First-principles data

Crystal	Space group	Method	Remark	Result
B1 PbTe	-	vdW-DF-cx	-	cell volume (Z = 4) 275.0 Å³
Sn2Bi2Te5	Cm	N12	-	cell volume (18 atoms) 626.3 Å³; volume per atom 34.79 Å³
TaNiGe	Pnma	r2SCAN meta-GGA	-	volume of the unit cell (Z = 4) 167.6 Å³
MgIn2SnN4	I-42m	r2SCAN meta-GGA	-	volume of the conventional unit cell (Z = 2) 236.3 Å³
Sn2Ge5C	R3m	GFN1-xTB (tight binding)	-	cell volume V (hexagonal axes, Z = 3) 474.5 Å³; volume per atom 19.77 Å³
ErNdNiP2	P63mc	DFT (PBE)	-	cell volume V 198.0 Å³; number of atoms in the cell 10
double perovskite Ca2FeOsO6	P21/c	DFT (PBE)	-	unit-cell volume 232.0 Å³; number of formula units Z 2; volume per atom 11.60 Å³
BaTi2PdAs4	P-1	r2SCAN meta-GGA	-	volume of the unit cell 1380 Å³; number of atoms in the cell 64
SrZnO2	R-3m	rigid-ion Morse (force field)	doubtful: it relaxed to a cell whose proportions differ from the given one's by over 8%	volume of the unit cell (hexagonal axes) 235.9 Å³; number of atoms in the cell 12
TiWO5	Cm	DFT (PBEsol)	-	unit cell volume 182.9 Å³; number of atoms in the cell 14
CoSn-type PtTl	-	r2SCAN meta-GGA	-	unit cell volume 131.2 Å³; number of atoms in the cell 6
GeSiO4	Cmmm	DFT (PBE)	-	volume of the unit cell 107.4 Å³; number of atoms in the cell 12
ReMoO6	P2/m	DFT (PBE)	-	unit cell volume 359.8 Å³; number of formula units Z 3; volume per atom 14.99 Å³
YScIn2Al8N12	Cm	DFT (PBE)	-	unit cell volume (48 atoms) 584.7 Å³; volume per atom 12.18 Å³
Cs2CuAlI6	P4/mmm	DFT (PBE)	-	conventional cell volume 391.8 Å³; number of atoms in the cell 10
IrPt	R-3m	r2SCAN meta-GGA	-	cell volume V (hexagonal axes) 88.38 Å³; number of formula units Z 3; volume per atom 14.73 Å³
triclinic Mg2B2O5	-	PBE0	-	unit cell volume 171.4 Å³; number of formula units Z 2
SnWO5	Amm2	DFT (PBEsol)	-	unit cell volume 195.7 Å³; number of atoms in the cell 14
Mn2Co2GeSi	P1	r2SCAN meta-GGA	-	unit-cell volume (18 atoms) 223.2 Å³
Ti2TaMoRu4	P4/mmm	r2SCAN meta-GGA	-	unit cell volume (Z = 1) 119.4 Å³
Cs2SiCl5Br	I4mm	r2SCAN meta-GGA	-	cell volume (Z = 2) 558.3 Å³
SbAlO3	R3m	OFR2	-	conventional cell volume (hexagonal axes) 169.4 Å³; number of formula units Z 3
SrAg4SnO4	C2	DFT (PBEsol)	doubtful: it relaxed to a cell whose proportions differ from the given one's by over 8%	unit cell volume (20 atoms) 323.6 Å³; volume per atom 16.18 Å³
RbLi2ScAs2	P-3m1	SG4	-	unit cell volume 131.9 Å³; number of atoms in the cell 6